## titanium aluminum antimonide (Ti4AlSb) (C2/m)
r2SCAN meta-GGA results
volume of the conventional unit cell (12 atoms): 207.8 Å³

## Ta-Zr-V-Bi compound Ta3Zr3VBi2 (P-62m)
HSE06 hybrid DFT results
volume of the conventional unit cell: 185.5 Å³
number of atoms in the cell: 9

## Au4PO4Br (C2/m)
GGA-PBEsol results
volume of the conventional unit cell (Z = 2): 325.8 Å³

## lead palladium sulfide (PbPd3S4) (Pmmm)
DFT-LDA results
volume of the conventional unit cell: 162.8 Å³
number of atoms in the cell: 8
volume per atom: 20.36 Å³

## aluminium niobate (Cmmm)
mBEEF results
volume of the conventional unit cell (12 atoms): 123.4 Å³

## GdPt2 (Fd-3m)
r2SCAN meta-GGA results
volume of the conventional unit cell (Z = 8): 452.4 Å³

## zirconium tungsten nitride (ZrWN2) (P-6m2)
SevenNet-0 (machine-learned potential) results
volume of the conventional unit cell: 43.57 Å³
number of atoms in the cell: 4

## tungsten nickel silicide (WNiSi) (Pnma)
GGA-PBEsol results
volume of the conventional unit cell (Z = 4): 149.5 Å³

## Cd2SbAsS4Br2 (Cm)
vdW-DF results
volume of the conventional unit cell: 529.7 Å³
number of atoms in the cell: 20
volume per atom: 26.49 Å³

## palladium gallium oxide (Pd5Ga2O8) (C2/m)
r2SCAN meta-GGA results
volume of the conventional unit cell (30 atoms): 371.4 Å³

## Sn7S2Se5 (R-3m)
GGA-PBEsol results
volume of the conventional unit cell (hexagonal axes): 1103 Å³
number of formula units Z: 3

## lithium barium silver phosphide (LiBa2AgP2) (P-6m2)
HSE06 hybrid DFT results
volume of the conventional unit cell: 154.7 Å³
number of formula units Z: 1

## Zr-Pd-Ni-Al compound Zr2PdNi3Al2 (P3m1)
GGA-PBEsol results
volume of the conventional unit cell: 119.3 Å³
number of atoms in the cell: 8

## Al5N3P2 (R3m)
r2SCAN meta-GGA results
volume of the conventional unit cell (hexagonal axes, 30 atoms): 419.1 Å³

## scandium silicide (Sc3Si) (Pnma)
GGA-PBEsol results
volume of the conventional unit cell: 337.9 Å³
number of atoms in the cell: 16
volume per atom: 21.12 Å³

## Zr3N2O3 (Cmcm)
GGA-PBE results
volume of the conventional unit cell (32 atoms): 464.8 Å³

## strontium gallium tantalate (P4/mcc)
GGA-PBEsol results
volume of the conventional unit cell (20 atoms): 245.2 Å³
volume per atom: 12.26 Å³

## VSb2 (I4/mcm)
DFT-LDA results
volume of the conventional unit cell (12 atoms): 229.9 Å³
volume per atom: 19.16 Å³

## aluminum
r2SCAN+D4 results
volume of the conventional unit cell: 62.73 Å³
number of atoms in the cell: 4

## lanthanum platinum arsenide (LaPtAs) (P-6m2)
MACE-MPA-0 (machine-learned potential) results
volume of the conventional unit cell (Z = 1): 68.61 Å³

## V-Ir-Au compound V6IrAu (Pm-3)
GGA-PBEsol results
volume of the conventional unit cell: 108.2 Å³
number of formula units Z: 1
volume per atom: 13.53 Å³

## L12 ZrRh3
vdW-DF3-opt2 results
volume of the conventional unit cell: 60.64 Å³
number of formula units Z: 1

## FeCo3 (P4/mmm)
r2SCAN meta-GGA results
volume of the conventional unit cell: 89.52 Å³
number of formula units Z: 2
volume per atom: 11.19 Å³

## sodium silver antimonide (Na3Ag3Sb2) (P-3m1)
GGA-PBE results
volume of the conventional unit cell: 252.2 Å³
number of formula units Z: 1

## manganese(II) tungstate (P2/c)
PBE+D3 results
remark: D3 may have made this false
volume of the conventional unit cell: 136.2 Å³
number of atoms in the cell: 12

## strontium telluride (P6_3/mmc)
GGA-PBEsol results
volume of the conventional unit cell (Z = 2): 146.8 Å³
volume per atom: 36.69 Å³

## europium osmium silicide (EuOs4Si4) (I4/mmm)
r2SCAN meta-GGA results
volume of the conventional unit cell (Z = 2): 272.9 Å³
volume per atom: 15.16 Å³

## sodium azide (C2/m)
r2SCAN meta-GGA results
volume of the conventional unit cell (8 atoms): 111.9 Å³

## ordered InAs0.75P0.25 (P-43m)
GGA-PBEsol results
volume of the conventional unit cell (8 atoms): 220.0 Å³
volume per atom: 27.50 Å³

## carbon diselenide (Cmce)
rVV10 results
volume of the conventional unit cell (12 atoms): 334.4 Å³

## VNF (Cmmm)
MACE-MPA-0 (machine-learned potential) results
remark: not the ground state
volume of the conventional unit cell (Z = 4): 134.5 Å³

## Ir-Ga compound IrGa2 (C2/m)
GGA-PBEsol results
volume of the conventional unit cell (Z = 4): 182.7 Å³